Calculated properties

r²SCAN run on ScAl(BO3)2 (P2/c), neutral O vacancy finished: ΔM_tot per vacancy = 0.00 μB
r²SCAN run on Nb2Ba3O7 (I4/mmm), neutral O monovacancy finished: ΔM_tot per vacancy = 0.24 μB
r²SCAN run on pyrochlore Nb2Cd2O7, neutral Cd monovacancy finished: ΔM_tot per vacancy = 2 μB
r²SCAN run on ε-Bi2O3 (Pccn), neutral O vacancy finished: ΔM_tot per vacancy = 0.00 μB
r2SCAN+rVV10 run on CdGaSbTe (R3m), neutral Cd vacancy finished: ΔM_tot per vacancy = 0.00 μB
r²SCAN run on TlBiS2 (P63/mmc), neutral Bi vacancy finished: ΔM_tot per vacancy = 0.00 μB
r²SCAN run on Nb7Ba8O24 (P-3m1), neutral O monovacancy finished: ΔM_tot per vacancy = 0.58 μB
r2SCAN+rVV10 run on Cd3Te2S (Imm2), neutral S monovacancy finished: ΔM_tot per vacancy = 0.00 μB
r2SCAN+rVV10 run on PtAc2Te (P6_3/mmc), neutral Te monovacancy finished: ΔM_tot per vacancy = 0.00 μB
r²SCAN run on perovskite-type YRh3B (Pm-3m), neutral B vacancy finished: ΔM_tot per vacancy = -3.21 μB
r²SCAN run on Os2IrO6 (Pnnm), neutral O monovacancy finished: ΔM_tot per vacancy = 0.40 μB
r2SCAN+rVV10 run on CuCd2GaTe4 (I-4), neutral Cu vacancy finished: ΔM_tot per vacancy = 0.00 μB